DFT results

We ran r2SCAN on cubic PdPtCuZn (F4̄3m, No. 216) (remark: metallic, and in good metals electrons carry most of the heat) and found that its B/G is 2.97, its P-wave velocity VP is 4.56 km s⁻¹, its shear sound velocity is 2.20 km s⁻¹, its average acoustic velocity is 2.47 km s⁻¹, its characteristic Debye temperature Θ is 308 K and its κph,min is 0.87 W m⁻¹ K⁻¹.

We ran r2SCAN+rVV10 on a chalcopyrite AgAlTe₂(101)/trigonal HfS₂(0001) junction and found that its work of separation per unit area is 0.19 J/m^2, its minimum distance across the interface d_min is 3.50 Å and its interface dipole potential step ΔV is -0.12 eV.